Simulation summary

With r²SCAN, we obtain for Sc4CSe [C2/c, #15] an energy above hull of 64 meV/atom, a cohesive energy of 5.24 eV/atom, a states at Fermi level of 0.75 per eV per atom, an unenhanced Sommerfeld coefficient of 10.56 mJ/(mol K²) and a density of 3.72 g/cm³.
Calculations on Zr6FeCo5 [Cmmm, #65] with r²SCAN yield an energy above hull of 13 meV/atom, a cohesive energy of 5.48 eV/atom, a states at Fermi level of 0.53 per eV per atom, an unenhanced Sommerfeld coefficient of 15.0 mJ/(mol K²) and a density of 7.54 g/cm³.
Calculations on ScRuRhSb [F-43m, #216] with r²SCAN yield an energy above hull of 87 meV/atom, a cohesive energy of 5.28 eV/atom, a states at Fermi level of 0.39 per eV per atom, an unenhanced Sommerfeld coefficient of 3.68 mJ/(mol K²), a density of 9.41 g/cm³ and a formation energy with spin-orbit coupling of -0.693 eV/atom.
With r²SCAN, we obtain for Ti12Sn3Bi [Pmmm, #47] an energy above hull of 2 meV/atom, a cohesive energy of 4.57 eV/atom, a states at Fermi level of 0.78 per eV per atom, an unenhanced Sommerfeld coefficient of 29.3 mJ/(mol K²), a density of 6.42 g/cm³ and a formation energy with spin-orbit coupling of -0.295 eV/atom.